Calculated properties

Crystal & Space group & System & Method & Remark & Result \\
\hline
Ca3InP3 & Pnma & at 300 K & r²SCAN & - & median speed (heat carriers along the best direction) 2.0 km/s; median lifetime (heat carriers along the best direction) 7.2 ps \\
Tb7PtI12 & R-3 & - & r²SCAN+rVV10 shifted to the HSE06 gap & - & refractive index at long wavelengths 3.04; electronic permittivity 9.22; refractive index at 589 nm 2.18; birefringence at long wavelengths 0.443; birefringence at 589 nm 0.054; onset of direct absorption at 1 per μm 0.60 eV \\
Ti4MoCu3 & P4mm & - & SevenNet-0 (machine-learned potential) & - & lowest optical phonon at the zone centre (negative if imaginary) -27.69 cm⁻¹ \\
Rb4AuO4 & I4/m & - & r²SCAN & - & quadrupole coupling size (O) 7.84 MHz; highest NQR line (O) 2.30 MHz \\
GeSn (Sn content 50%) & Fd-3m & random mixed crystal & HSE06 & - & calculated band gap with spin-orbit coupling 0.00 eV; calculated gap bowing 1.69 eV \\
cubic Pt(110) on hexagonal Pt2Ge(10-10), coincidence cell 3 & - & - & r²SCAN+rVV10 & - & work of separation 3.84 J/m²; shortest distance across 2.39 Å; contact potential 0.380 eV \\
rutile GeO2 & - & - & r²SCAN & - & thermal pressure at 300 K (a) 3.8 MPa/K; thermal pressure at 300 K (b) 3.8 MPa/K; thermal pressure at 300 K (c) 3.7 MPa/K \\
interface between a-Ta0.6La0.4O2.1 and AlGaAs2 & - & - & r²SCAN with hybrid band edges & a learned potential made the glass; this method failed its lab check & electron barrier 1.019 eV; hole barrier 3.111 eV \\
Na(H3PO4)(HSO4) & P21 & - & r²SCAN+rVV10 and r²SCAN & - & electron Frohlich coupling 2.74; electron polaron binding 201 meV; electron polaron mass 0.92 m_e; hole Frohlich coupling 17.1; mean longitudinal polar phonon 71 meV \\
Ba2Sb2O7 & Imma & at 300 K & r²SCAN & - & lattice thermal conductivity 3.0 W/(m K); isotopically pure lattice thermal conductivity 3.0 W/(m K); lattice thermal conductivity in 100 nm grains 2.3 W/(m K); lattice thermal diffusivity 1.3 mm²/s; isochoric heat capacity 2.23 MJ/(m³ K); heat capacity weighted anharmonic linewidth percent of frequency 2.3 \\
BiAl3O6 & Cmc21 & - & r²SCAN+rVV10 & - & density 5.49 g/cm³; energy above competing phases 24 meV/atom; cohesive energy 5.94 eV/atom \\
Sn2TiTe6 & C2/m & - & vdW-DF2 & - & lowest optical phonon at the zone centre (negative if imaginary) 23.71 cm⁻¹ \\
Mg2Cr3O8 & P-1 & - & r²SCAN+U & - & electron density of states mass 4.0 m_e; effective density of conduction states at 300 K 2e+20 per cm³; distance to the next conduction band of its spin 0.05 eV; distance to the conduction bottom of the other spin 1.60 eV; hole mass 3.1 m_e; hole density of states mass 2.7 m_e \\
FeRhNi2 & I4/mmm & - & r²SCAN & - & volume 11.9 Å³ per atom \\
K3Ca2IrO6 & C2/m & - & r²SCAN & - & electron effective mass 8.90 electron masses \\
BaAg2Se2 & I4/mmm & - & HSE06 & - & calculated band gap 1.65 eV \\
CuAlSeS & Cc & electrons in the conduction band & HSE06 + spin-orbit coupling & - & Seebeck coefficient at 300 K (doping 1e+18 per cm³) -289 μV/K; Seebeck coefficient at 300 K (doping 1e+19 per cm³) -118 μV/K; Seebeck coefficient at 300 K (doping 1e+20 per cm³) -56 μV/K \\
Fe2CrI8 & Cm & - & r²SCAN+U+rVV10 & - & mean Bader charge (Fe) 1.07 e; mean Bader charge (Cr) 1.23 e; mean Bader charge (I) -0.42 e \\
Sc8CTe4Se3 & R-3m & - & r²SCAN & - & shear modulus 51.6 GPa; Young's modulus 128 GPa; Poisson ratio 0.24; density 5.32 g/cm³; hydrostatic bulk modulus 80.4 GPa; universal anisotropy index 0.25 \\
Nb3TiO8 & Pmmm & - & LDA & doubtful: it includes the strain energy of another functional's geometry & formation energy -3.11 eV per atom \\
In7GaSe8 & R3m & sheet, 1 layer & rVV10 & - & cleavage energy 0.33 J/m² \\
Na3Y2PuTe6 & C2/m & - & r²SCAN+rVV10 & - & electron effective mass 13.00 electron masses \\
CaZrGeO5 & P-1 & - & r²SCAN & - & highest polar longitudinal frequency 850 cm-1 \\
Rh5Cu & P4/mmm & at 16 GPa & HSE06 & - & lowest optical phonon at the zone centre (negative if imaginary) 101.5 cm⁻¹ \\